Computed values

LDA predicts that NiSi2 (space group Fm-3m) has a volume of the unit cell (12 atoms) of 154.1 Å³.
r2SCAN gives KAuS2 (space group P4/mbm) a volume of the unit cell (Z = 2) of 198.5 Å³.
r2SCAN gives K2CuNbOTe3 (space group P21/c) a volume of the unit cell of 1001 Å³ and a number of atoms in the cell of 32.
r2SCAN+D3(BJ)-ATM predicts that Rb2SnBrI3 (space group No. 71) has a volume of the unit cell of 647.4 Å³ and a number of atoms in the cell of 14.
PBEsol+D3(BJ) predicts that CsLiMgS2 (space group No. 119) has a volume of the unit cell of 228.9 Å³, a number of atoms in the cell of 10 and a volume per atom of 22.89 Å³.
rVV10 predicts that SiSeS (space group No. 10) has a volume of the unit cell of 123.2 Å³ and a number of formula units Z of 2.
PBEsol gives K8ZnHgP2As2 (space group No. 6) a volume of the unit cell of 494.1 Å³ and a number of formula units Z of 1.
LAK predicts that V2WAl (space group No. 131) has a volume of the unit cell (8 atoms) of 118.3 Å³.
rev-vdW-DF2 predicts that Co2Ga2S5 (space group No. 194) has a volume of the unit cell (Z = 2) of 313.1 Å³.
HSE06 gives AgMgGaSe3 (space group C2221) a volume of the unit cell (24 atoms) of 612.0 Å³ and a volume per atom of 25.50 Å³.
r2SCAN+rVV10 gives Rb2Ba6Sb5HO (space group No. 140) a volume of the unit cell (60 atoms) of 2185 Å³ and a volume per atom of 36.41 Å³.
r2SCAN predicts that Mg6ZnC3 (space group No. 206) has a volume of the unit cell (Z = 8) of 1294 Å³ and a volume per atom of 16.17 Å³.
r2SCAN+rVV10 predicts that Sm3Hf(HO2)(SeO4)4(OH)4·3H2O (space group No. 1) has a volume of the unit cell of 488.4 Å³ and a number of atoms in the cell of 44.
PET-OMat-S (machine-learned potential) gives TaAg (space group No. 123) a volume of the unit cell of 35.23 Å³ and a number of atoms in the cell of 2.
r2SCAN gives Hf5Te6Se2 (space group C2/m) a volume of the unit cell of 727.6 Å³, a number of formula units Z of 2 and a volume per atom of 27.99 Å³.
MACE-MPA-0 (machine-learned potential) predicts that TiW5Si4 (space group No. 123) has a volume of the unit cell of 145.3 Å³ and a number of atoms in the cell of 10.